Simulation summary

r²SCAN+rVV10 gives TlNbH2Cl8 (space group P-1) a hole mass (at 14° from the normal to the ac plane) of 1.6 m_e, a hole mass (at 13° from a) of 2.4 m_e and a hole mass (at 5° from the normal to the ab plane) of 12 m_e.
r2SCAN meta-GGA predicts that K3Bi2(PO4)3 (space group C2/c) has a hole mass (at 3° from the normal to the ab plane) of 3.6 m_e and a hole mass (at 3° from a) of 4.9 m_e.